Formula  Space group  Functional  Result
Ca2Al2O5  Ima2  r2SCAN  cell volume (36 atoms) 406.1 Å³; volume per atom 11.28 Å³
MgAcGeH  P-6m2, #187  HSE06  cell volume V 81.36 Å³; number of atoms in the cell 4; volume per atom 20.34 Å³
Ga4V  Im-3m, #229  MACE-MPA-0 (machine-learned potential)  volume of the conventional unit cell 190.8 Å³; number of atoms in the cell 10
Al2CuPt2  P3m1, #156  optB88-vdW  conventional cell volume 81.23 Å³; number of formula units Z 1; volume per atom 16.25 Å³